compound	symmetry	functional	spin Hall conductivity in r2SCAN [ħ/e S/cm]	spin Hall conductivity in r2SCAN with the spin along its own flow [ħ/e S/cm]
BiPd2Te3	P-3m1	r²SCAN, intrinsic part, bands filled at 300 K	-144	64